Simulation summary

| Compound | Symmetry | Method | Result |
|---|---|---|---|
| Ba3WO6 | #225 | r²SCAN | unit cell volume (40 atoms) 693.6 Å³ |
| InAlSb2 | P3m1 | MACE-MPA-0 (machine-learned potential) | unit cell volume 131.9 Å³; number of formula units Z 1; volume per atom 32.96 Å³ |
| Sc2InN3 | #12 | GGA-PBEsol | unit cell volume (24 atoms) 279.9 Å³ |
| MgSnO3 | #163 | r²SCAN | unit cell volume 232.0 Å³; number of formula units Z 4 |
| KGeO6I | #149 | r²SCAN | unit cell volume 132.4 Å³; number of formula units Z 1 |
| CdHgSe2 | R3m | PBE+D3+SOC | unit cell volume (hexagonal axes) 340.6 Å³; number of formula units Z 3; volume per atom 28.38 Å³ |
| tetragonal KSbF6 | #132 | r²SCAN | unit cell volume 266.1 Å³; number of atoms in the cell 16; volume per atom 16.63 Å³ |
| KH2PO3Se | #8 | MACE-MPA-0 (machine-learned potential) | unit cell volume 257.6 Å³; number of atoms in the cell 16 |